Ca2CuSn2 [#12] by r2SCAN meta-GGA -> mean Bader charge on calcium atoms 1.37 e, mean Bader charge on copper atoms -0.55 e, mean Bader charge on tin atoms -1.09 e
tetragonal Sr3Ti2O7(001) deposited on tetragonal BaTiO3(100) by r2SCAN+rVV10 -> work of separation 2.99 J/m^2, minimum atom–atom distance between film and substrate 1.92 Å, interfacial dipole shift -2.81 eV
C10H18CdO9 [#15] by r2SCAN+rVV10 -> hole effective mass along a 5.7 mₑ, b-axis hole effective mass 6.3 mₑ
Na2MgSnSe4 [#82], Pb_Na (site 1 of 2), substituted fraction x = 1/8 by DFT (PBEsol) -> lattice constant a 6.989 Å, cell length c 9.325 Å, mean dopant-site bond length (CN = 4) 2.973 Å, ΔV/V (per-atom volumes) -0.671 %
KYCdCl6 [P-31c] by r2SCAN+rVV10 -> energy above the hull (EAH) 24 meV per atom, cohesive energy (E_coh) 3.80 eV atom⁻¹, calculated density 2.83 g cm⁻³
rhombohedral KLaTe2(01-12) deposited on cubic Ge(100) by r2SCAN+rVV10 -> work of separation 1.03 J/m^2, minimum atom–atom distance between film and substrate 2.61 Å, interfacial dipole shift 0.105 eV
full-Heusler Ru2MnGe by DFT-LDA -> mean atomic volume 12.7 Å3/atom
Ag3TeSe3Br [R3m] by SCAN (remark: doubtful: it includes the strain energy of another functional's geometry) -> E_f -0.18 eV atom⁻¹